First-principles data

Crystal, Space group, Functional, Result
intermetallic ZrV6Ga6, "Immm, orthorhombic", r²SCAN, plasma energy ħω_p 2.63 eV; Fermi-surface rms average of vF 2.81 ×10⁵ m/s; resistivity–mean free path product (ρλ) 21.5 ×10⁻¹⁶ Ω m²; smallest intraband plasma frequency 2.16 eV; plasma frequency along the direction where it is highest 3.04 eV; product of bulk resistivity and mean free path (ρ0λ) along the optimal axis 16.2 ×10⁻¹⁶ Ω m²
intermetallic Ba2AuZnSn2, "P-6m2, hexagonal", r²SCAN, plasma energy ħω_p 2.98 eV; Fermi-surface rms average of vF 4.44 ×10⁵ m/s; resistivity–mean free path product (ρλ) 33.0 ×10⁻¹⁶ Ω m²; smallest intraband plasma frequency 0.46 eV; plasma frequency along the direction where it is highest 3.64 eV; product of bulk resistivity and mean free path (ρ0λ) along the optimal axis 22.7 ×10⁻¹⁶ Ω m²
intermetallic LaY2Pd4Ga2, "C2/m, monoclinic", r²SCAN, plasma energy ħω_p 3.63 eV; Fermi-surface rms average of vF 4.08 ×10⁵ m/s; resistivity–mean free path product (ρλ) 17.1 ×10⁻¹⁶ Ω m²; smallest intraband plasma frequency 2.83 eV; plasma frequency along the direction where it is highest 4.72 eV; product of bulk resistivity and mean free path (ρ0λ) along the optimal axis 11.6 ×10⁻¹⁶ Ω m²
Cs4AgSb2Cl12, "R-3m, rhombohedral", r2SCAN+rVV10, plasma energy ħω_p 1.09 eV; Fermi-surface rms average of vF 2.33 ×10⁵ m/s; resistivity–mean free path product (ρλ) 102 ×10⁻¹⁶ Ω m²; smallest intraband plasma frequency 0.61 eV; plasma frequency along the direction where it is highest 1.27 eV; product of bulk resistivity and mean free path (ρ0λ) along the optimal axis 76.6 ×10⁻¹⁶ Ω m²
intermetallic Zr8FeRh3, "C222, orthorhombic", r²SCAN, plasma energy ħω_p 2.67 eV; Fermi-surface rms average of vF 2.15 ×10⁵ m/s; resistivity–mean free path product (ρλ) 16.6 ×10⁻¹⁶ Ω m²; smallest intraband plasma frequency 2.48 eV; plasma frequency along the direction where it is highest 2.80 eV; product of bulk resistivity and mean free path (ρ0λ) along the optimal axis 15.4 ×10⁻¹⁶ Ω m²
NbVW4, P4/mmm, r²SCAN, plasma energy ħω_p 6.56 eV; Fermi-surface rms average of vF 8.49 ×10⁵ m/s; resistivity–mean free path product (ρλ) 10.1 ×10⁻¹⁶ Ω m²; smallest intraband plasma frequency 5.88 eV; plasma frequency along the direction where it is highest 6.88 eV; product of bulk resistivity and mean free path (ρ0λ) along the optimal axis 9.17 ×10⁻¹⁶ Ω m²
TiPd3Au4, Immm, r²SCAN, plasma energy ħω_p 4.12 eV; Fermi-surface rms average of vF 5.33 ×10⁵ m/s; resistivity–mean free path product (ρλ) 16.7 ×10⁻¹⁶ Ω m²; smallest intraband plasma frequency 3.00 eV; plasma frequency along the direction where it is highest 4.63 eV; product of bulk resistivity and mean free path (ρ0λ) along the optimal axis 13.4 ×10⁻¹⁶ Ω m²
YbCu2Si2 (ytterbium copper silicide), "I4/mmm, tetragonal", r²SCAN, plasma energy ħω_p 4.67 eV; Fermi-surface rms average of vF 5.04 ×10⁵ m/s; resistivity–mean free path product (ρλ) 11.8 ×10⁻¹⁶ Ω m²; smallest intraband plasma frequency 4.39 eV; plasma frequency along the direction where it is highest 5.19 eV; product of bulk resistivity and mean free path (ρ0λ) along the optimal axis 9.16 ×10⁻¹⁶ Ω m²
MgZr6N, P-1, r²SCAN, plasma energy ħω_p 2.20 eV; Fermi-surface rms average of vF 2.23 ×10⁵ m/s; resistivity–mean free path product (ρλ) 25.0 ×10⁻¹⁶ Ω m²; smallest intraband plasma frequency 1.76 eV; plasma frequency along the direction where it is highest 2.53 eV; product of bulk resistivity and mean free path (ρ0λ) along the optimal axis 20.3 ×10⁻¹⁶ Ω m²
barium bismuthate, "C2/m, monoclinic", r²SCAN, plasma energy ħω_p 2.29 eV; Fermi-surface rms average of vF 4.90 ×10⁵ m/s; resistivity–mean free path product (ρλ) 46.6 ×10⁻¹⁶ Ω m²; smallest intraband plasma frequency 0.17 eV; plasma frequency along the direction where it is highest 3.53 eV; product of bulk resistivity and mean free path (ρ0λ) along the optimal axis 19.9 ×10⁻¹⁶ Ω m²
CuMg14FeO16 (copper magnesium iron oxide), "P4/mmm, tetragonal", r2SCAN+U, plasma energy ħω_p 1.06 eV; Fermi-surface rms average of vF 2.54 ×10⁵ m/s; resistivity–mean free path product (ρλ) 135 ×10⁻¹⁶ Ω m²; smallest intraband plasma frequency 0.07 eV; plasma frequency along the direction where it is highest 1.84 eV; product of bulk resistivity and mean free path (ρ0λ) along the optimal axis 46.0 ×10⁻¹⁶ Ω m²
La6SiAs2Se3, "C2/m, monoclinic", r2SCAN+rVV10, plasma energy ħω_p 3.52 eV; Fermi-surface rms average of vF 6.58 ×10⁵ m/s; resistivity–mean free path product (ρλ) 26.7 ×10⁻¹⁶ Ω m²; smallest intraband plasma frequency 3.45 eV; plasma frequency along the direction where it is highest 3.59 eV; product of bulk resistivity and mean free path (ρ0λ) along the optimal axis 25.6 ×10⁻¹⁶ Ω m²
intermetallic Cr2Rh9Zn, "P4/mmm, tetragonal", r²SCAN, plasma energy ħω_p 4.10 eV; Fermi-surface rms average of vF 2.82 ×10⁵ m/s; resistivity–mean free path product (ρλ) 9.17 ×10⁻¹⁶ Ω m²; smallest intraband plasma frequency 2.96 eV; plasma frequency along the direction where it is highest 4.57 eV; product of bulk resistivity and mean free path (ρ0λ) along the optimal axis 7.60 ×10⁻¹⁶ Ω m²
YMgAgZn, F-43m, r²SCAN, plasma energy ħω_p 5.15 eV; Fermi-surface rms average of vF 6.83 ×10⁵ m/s; resistivity–mean free path product (ρλ) 13.4 ×10⁻¹⁶ Ω m²
Sc5Co2Ag, I4/mcm, r²SCAN, plasma energy ħω_p 2.04 eV; Fermi-surface rms average of vF 1.92 ×10⁵ m/s; resistivity–mean free path product (ρλ) 24.9 ×10⁻¹⁶ Ω m²; smallest intraband plasma frequency 1.87 eV; plasma frequency along the direction where it is highest 2.12 eV; product of bulk resistivity and mean free path (ρ0λ) along the optimal axis 23.6 ×10⁻¹⁶ Ω m²
KPdPu2Se4 (potassium palladium plutonium selenide), "Cmcm, orthorhombic", r2SCAN+rVV10, plasma energy ħω_p 1.34 eV; Fermi-surface rms average of vF 1.93 ×10⁵ m/s; resistivity–mean free path product (ρλ) 61.2 ×10⁻¹⁶ Ω m²; smallest intraband plasma frequency 0.37 eV; plasma frequency along the direction where it is highest 2.17 eV; product of bulk resistivity and mean free path (ρ0λ) along the optimal axis 23.9 ×10⁻¹⁶ Ω m²
intermetallic Sc2RhAg, "P4/mmm, tetragonal", r²SCAN, plasma energy ħω_p 5.53 eV; Fermi-surface rms average of vF 6.03 ×10⁵ m/s; resistivity–mean free path product (ρλ) 9.95 ×10⁻¹⁶ Ω m²; smallest intraband plasma frequency 4.63 eV; plasma frequency along the direction where it is highest 5.92 eV; product of bulk resistivity and mean free path (ρ0λ) along the optimal axis 8.78 ×10⁻¹⁶ Ω m²
Sc4SnCBi, "Cmcm, orthorhombic", r²SCAN, plasma energy ħω_p 2.11 eV; Fermi-surface rms average of vF 2.24 ×10⁵ m/s; resistivity–mean free path product (ρλ) 27.1 ×10⁻¹⁶ Ω m²; smallest intraband plasma frequency 2.05 eV; plasma frequency along the direction where it is highest 2.17 eV; product of bulk resistivity and mean free path (ρ0λ) along the optimal axis 26.9 ×10⁻¹⁶ Ω m²
NbAu2Zn, P4/mmm, r²SCAN, plasma energy ħω_p 7.09 eV; Fermi-surface rms average of vF 7.02 ×10⁵ m/s; resistivity–mean free path product (ρλ) 7.54 ×10⁻¹⁶ Ω m²; smallest intraband plasma frequency 5.55 eV; plasma frequency along the direction where it is highest 7.75 eV; product of bulk resistivity and mean free path (ρ0λ) along the optimal axis 6.35 ×10⁻¹⁶ Ω m²
Ni3AlSi2 (nickel aluminum silicide), "P-3m1, trigonal", r²SCAN, plasma energy ħω_p 6.12 eV; Fermi-surface rms average of vF 8.40 ×10⁵ m/s; resistivity–mean free path product (ρλ) 11.1 ×10⁻¹⁶ Ω m²; smallest intraband plasma frequency 5.73 eV; plasma frequency along the direction where it is highest 6.31 eV; product of bulk resistivity and mean free path (ρ0λ) along the optimal axis 10.6 ×10⁻¹⁶ Ω m²
Rh3Pd2Pt4, C2/m, r²SCAN, plasma energy ħω_p 5.78 eV; Fermi-surface rms average of vF 4.13 ×10⁵ m/s; resistivity–mean free path product (ρλ) 7.11 ×10⁻¹⁶ Ω m²; smallest intraband plasma frequency 5.31 eV; plasma frequency along the direction where it is highest 6.16 eV; product of bulk resistivity and mean free path (ρ0λ) along the optimal axis 6.37 ×10⁻¹⁶ Ω m²
CaY2ScSe4, P2/m, r²SCAN, plasma energy ħω_p 4.39 eV; Fermi-surface rms average of vF 6.09 ×10⁵ m/s; resistivity–mean free path product (ρλ) 16.7 ×10⁻¹⁶ Ω m²; smallest intraband plasma frequency 4.17 eV; plasma frequency along the direction where it is highest 4.58 eV; product of bulk resistivity and mean free path (ρ0λ) along the optimal axis 15.6 ×10⁻¹⁶ Ω m²
intermetallic Y2In3, "Fdd2, orthorhombic", r²SCAN, plasma energy ħω_p 2.91 eV; Fermi-surface rms average of vF 3.53 ×10⁵ m/s; resistivity–mean free path product (ρλ) 22.2 ×10⁻¹⁶ Ω m²; smallest intraband plasma frequency 2.27 eV; plasma frequency along the direction where it is highest 3.21 eV; product of bulk resistivity and mean free path (ρ0λ) along the optimal axis 17.7 ×10⁻¹⁶ Ω m²
intermetallic YMgGa3, "Cmcm, orthorhombic", r²SCAN, plasma energy ħω_p 4.35 eV; Fermi-surface rms average of vF 6.35 ×10⁵ m/s; resistivity–mean free path product (ρλ) 17.8 ×10⁻¹⁶ Ω m²; smallest intraband plasma frequency 3.17 eV; plasma frequency along the direction where it is highest 4.84 eV; product of bulk resistivity and mean free path (ρ0λ) along the optimal axis 14.9 ×10⁻¹⁶ Ω m²